DFT results

Ba₂PdAuAl₄ (No. 38) by r²SCAN → modulus of rigidity 29.0 GPa, elastic modulus (E) 73.7 GPa, Poisson coefficient 0.27, theoretical density 5.68 g/cm³, bulk modulus B 52.5 GPa, universal elastic anisotropy (A_U) 0.83
TbCr4Al8 (I4/mmm), (110) surface, ending in 2 Cr over 2 Al by r²SCAN → vacuum work function 4.09 eV
CaAl2Si2-type BaMg₂As₂ (No. 164) by HSE → calculated direct band gap 2.177 eV
Pd9Ga2Sn (P4/mmm) by r²SCAN → electric field gradient V_zz at Ga -0.02 ×10²¹ V/m², electric field gradient V_zz at Sn 0.62 ×10²¹ V/m², EFG asymmetry parameter η at the Sn site 0.00
BaAgAl₆ (No. 123) by r²SCAN → formation energy -0.19 eV atom⁻¹
ErPt2Si2 (P4/nmm), (112) surface by r²SCAN → specific surface energy 1.29 J m-2
Rb₄Cd₇In₃Sb₁₃ (No. 160) by r²SCAN+rVV10 → modulus of rigidity 21 GPa, elastic modulus (E) 53 GPa
InCrS₃ (No. 36) by r²SCAN+rVV10 → interlayer d-spacing of the bulk 8.92 Å, distance of closest approach between atoms of different layers 3.64 Å
Sr2Au4Sn3Sb (P-4m2) by r²SCAN → optical absorption per unit volume of a small spherical particle in water between 400 and 700 nm 20 μm²/μm³, optical absorption per unit volume of a small spherical particle in water between 700 and 1350 nm 6.6 μm²/μm³
ordered MgSn₀.₅Si₀.₅P₂ (No. 82), n-type carriers by r²SCAN + SOC → 300 K Seebeck coefficient when doped to 1e+18 carriers per cubic centimeter -497 μV K⁻¹, 300 K Seebeck coefficient when doped to 1e+19 carriers per cubic centimeter -302 μV K⁻¹, 300 K Seebeck coefficient when doped to 1e+20 carriers per cubic centimeter -130 μV K⁻¹, 300 K Seebeck coefficient when doped to 1e+21 carriers per cubic centimeter -47 μV K⁻¹
SrLa₂O₄ (No. 227) by r²SCAN → r2SCAN Boltzmann-transport lattice thermal conductivity κ_l along the best-conducting direction at 600 K 3.86 W/(m K)
SrScRuO₆ (No. 149) by r²SCAN → phonon band centre 333 cm^-1, Debye temperature from the first moment of the phonon density of states 639 K, largest gap in the vibrational density of states (VDOS) 68 cm^-1, zero-point vibrational energy 62.0 meV per atom, isochoric specific heat capacity (298 K) 0.533 kJ/(kg K)
SbTe (No. 44) by r²SCAN+rVV10 → electric field gradient V_zz at Sb -14.3 ×10²¹ V/m², absolute value of eQV_zz/h at the antimony nucleus 187 MHz, highest ν_NQR(Sb) 56.1 MHz, electric field gradient V_zz at Te -51.6 ×10²¹ V/m², EFG asymmetry parameter η at the Te site 0.06
Tl₂PdCl₄ (No. 123), at 300 kelvin by r²SCAN+rVV10 → median mean free path of heat carriers 8.7 nm, median group velocity of heat-carrying phonons 1.2 km s⁻¹, median τ_ph (heat carriers) 6.6 ps
ZnAlAsSe (No. 160) by r²SCAN (remark: signs depend on the cell's orientation) → d33 (SHG) 29.0 pm/V, d22 (SHG) -20.2 pm/V, d31 (SHG) -16.7 pm/V
ordered Mn₃Si₁.₅Ge₀.₅ (No. 160), at p = 6 GPa by r²SCAN → net magnetic moment μ 1.01 μB per atom